DFT results

compound	space group	functional	ρ_ph(300 K) with SOC [μΩ-cm]	electron MFP at room temperature, SOC included [nm]
MgIr₄Al₃	Im3̄m	phonons alone in PBEsol, at 300 K, with spin-orbit coupling	2.05	87.1
Ta₂ReTc	Fm3̄m	phonons alone in PBEsol, at 300 K, with spin-orbit coupling	4.91	39.7
AuCdSn	F4̄3m	phonons alone in PBEsol, at 300 K, with spin-orbit coupling	8.54	16.1
LiIr	R3m	phonons alone in PBEsol, at 300 K, with spin-orbit coupling	16.04	7.2